When Ac3TaO7 (Cmcm) is calculated with r²SCAN+rVV10, without spin-orbit coupling, averaged at 300 K, over all directions, the mean hole mass is 2.64 mₑ.